Calculated properties

Within HSE, CaRuSi2 (space group P4/mmm) is found to have a lowest optical phonon at the zone centre (negative if imaginary) of 94.15 cm⁻¹.
Cu$_{2}$SiS$_{2}$Te (space group Imm2) (under 12 GPa) was studied in r²SCAN, where its lowest optical phonon at the zone centre (negative if imaginary) equals 57.37 cm⁻¹.
PdCaP$_{2}$O$_{6}$ (space group R3) was studied in MACE-MPA-0 (machine-learned potential), where its lowest optical phonon at the zone centre (negative if imaginary) equals 79.17 cm⁻¹.
Bi$_{2}$Cl$_{2}$I$_{3}$Br (space group P1) was studied in rVV10, where its lowest optical phonon at the zone centre (negative if imaginary) equals 31.27 cm⁻¹.
Within r²SCAN, Al$_{3}$GaTlAs$_{5}$ (space group Imm2) is found to have a lowest optical phonon at the zone centre (negative if imaginary) of 38.14 cm⁻¹.
Within r²SCAN, SnGe$_{4}$ (space group Imma) is found to have a lowest optical phonon at the zone centre (negative if imaginary) of 51.20 cm⁻¹.
Cu$_{2}$CaSiS$_{4}$ (space group I$\bar{4}$2m) (+1.6% uniaxial deformation along [100]) was studied in r2SCAN+D3(BJ), where its lowest optical phonon at the zone centre (negative if imaginary) equals 66.48 cm⁻¹, its mean electronic relative permittivity equals 6.301 and its long-wavelength refractive index (mean over directions) equals 2.510.
Within optB88-vdW, Cs2TeF4Cl2 (space group I4/mmm) is found to have a lowest optical phonon at the zone centre (negative if imaginary) of -67.54 cm⁻¹.
AlGa$_{2}$InSb$_{4}$ (space group P$\bar{4}$2m) (biaxially strained by +2% in the (001) plane) was studied in HSE, where its lowest optical phonon at the zone centre (negative if imaginary) equals 51.86 cm⁻¹.
Within GGA-PBEsol, SnCu$_{2}$GeTe$_{4}$ (space group I$\bar{4}$2m) is found to have a lowest optical phonon at the zone centre (negative if imaginary) of 23.58 cm⁻¹.
HgCd$_{4}$S$_{4}$Se (space group R3m) was studied in HSE, where its lowest optical phonon at the zone centre (negative if imaginary) equals 23.84 cm⁻¹.
Within GGA-PBEsol, half-Heusler TiPtGe (space group F-43m) is found to have a lowest optical phonon at the zone centre (negative if imaginary) of 198.6 cm⁻¹, a mean electronic relative permittivity of 19.17, a long-wavelength refractive index (mean over directions) of 4.379 and a birefringence (extraordinary less ordinary index) of 0.000.
Sn$_{5}$Si$_{3}$ (space group Cm) was studied in r²SCAN, where its lowest optical phonon at the zone centre (negative if imaginary) equals 42.71 cm⁻¹.
MgRuO4 (space group Pnc2) (+1.6% biaxial strain in the (001) plane, other dimensions held) was studied in r²SCAN, where its lowest optical phonon at the zone centre (negative if imaginary) equals 126.0 cm⁻¹.
Within vdW-DF-cx, Rb$_{4}$SSe (space group P4/mmm) (biaxially strained by +0.5% in the (001) plane) is found to have a lowest optical phonon at the zone centre (negative if imaginary) of 48.38 cm⁻¹.
ScInB$_{2}$N$_{4}$ (space group I$\bar{4}$2m) (constrained to the InGaB$_{2}$N$_{4}$ lattice) was studied in r²SCAN, where its lowest optical phonon at the zone centre (negative if imaginary) equals 230.7 cm⁻¹, its mean electronic relative permittivity equals 6.713, its long-wavelength refractive index (mean over directions) equals 2.591 and its birefringence (extraordinary less ordinary index) equals 0.254.
C54 TiGe$_{2}$ (space group Fddd) (biaxially strained by +1% in the (100) plane) was studied in PET-OMat-S (machine-learned potential), where its lowest optical phonon at the zone centre (negative if imaginary) equals 96.00 cm⁻¹.
Within GGA-PBEsol, HgAl2 (space group Fm-3m) is found to have a lowest optical phonon at the zone centre (negative if imaginary) of 201.6 cm⁻¹.
GaIn$_{2}$Cd$_{3}$P$_{3}$Se$_{3}$ (space group Cm) (under 2 GPa) was studied in GGA-PBEsol, where its lowest optical phonon at the zone centre (negative if imaginary) equals 39.72 cm⁻¹.
ZnHg$_{2}$MgSe$_{4}$ (space group R3m) (+1.6% uniaxial deformation along [0001]) was studied in GGA-PBEsol, where its lowest optical phonon at the zone centre (negative if imaginary) equals 20.37 cm⁻¹.
K2YAsO4 (space group P2/m) was studied in MACE-MPA-0 (machine-learned potential), where its lowest optical phonon at the zone centre (negative if imaginary) equals -262.7 cm⁻¹.
Ga$_{4}$BNP$_{4}$ (space group R3m) was studied in PET-OMAD-S (machine-learned potential), where its lowest optical phonon at the zone centre (negative if imaginary) equals 58.23 cm⁻¹.
Within GGA-PBEsol, Mn3Pt (space group P63/mmc) (on the lattice of Mn3Pb) (remark: doubtful: the cells may be in different spin or electronic states, so their differences needn't come from the stated change) is found to have a lowest optical phonon at the zone centre (negative if imaginary) of 33.85 cm⁻¹.
SnPbSSe (space group P2/m) (-1% uniaxial deformation along [100]) was studied in PET-OMat-S (machine-learned potential), where its lowest optical phonon at the zone centre (negative if imaginary) equals -64.52 cm⁻¹.
Within PET-MAD-S 1.6 (machine-learned potential), Au$_{2}$TiHf (space group P4mm) (-2.25% biaxial strain parallel to (001), zero out-of-plane strain) is found to have a lowest optical phonon at the zone centre (negative if imaginary) of 108.2 cm⁻¹.
BaPdZnGa (space group R3m) was studied in GGA-PBEsol, where its lowest optical phonon at the zone centre (negative if imaginary) equals 56.10 cm⁻¹, its resistivity from phonons at 300 K (in the basal plane) equals 27.51 μΩ cm, its resistivity from phonons at 300 K (along c) equals 129.7 μΩ cm, its electron-phonon coupling constant λ equals 0.666 and its electrons' mean free path at 300 K equals 4.347 nm.
Sn$_{2}$Ru$_{2}$LaCa (space group P4mm) (biaxially strained by +1.5% in the (001) plane) was studied in MACE-MPA-0 (machine-learned potential), where its lowest optical phonon at the zone centre (negative if imaginary) equals 71.97 cm⁻¹.
Sn2PbGeSe2Te2 (space group Pm) (+1.6% biaxial strain in the (001) plane, other dimensions held) was studied in r2SCAN+rVV10, where its lowest optical phonon at the zone centre (negative if imaginary) equals 23.42 cm⁻¹.
SrRbCO$_{3}$F (space group P$\bar{6}$m2) (biaxially strained by +2% in the (10$\bar{1}$0) plane) was studied in r²SCAN, where its lowest optical phonon at the zone centre (negative if imaginary) equals 79.66 cm⁻¹, its mean electronic relative permittivity equals 2.284 and its long-wavelength refractive index (mean over directions) equals 1.511.
Within GFN1-xTB (tight binding), η-Ti$_{3}$N$_{2}$ (space group R$\bar{3}$m) (under 10 GPa) is found to have a lowest optical phonon at the zone centre (negative if imaginary) of 155.7 cm⁻¹.
ZnCd$_{2}$MgTe$_{4}$ (space group Amm2) was studied in r²SCAN, where its lowest optical phonon at the zone centre (negative if imaginary) equals 30.90 cm⁻¹, its mean lattice thermal conductivity at 300 K equals 5.211 W/(m K) and its mean lattice thermal conductivity at 300 K with a single isotope of each element equals 5.319 W/(m K).
TeSe$_{3}$O (space group P1) (biaxially strained by -1% in the (010) plane) was studied in GGA-PBEsol, where its lowest optical phonon at the zone centre (negative if imaginary) equals 36.14 cm⁻¹.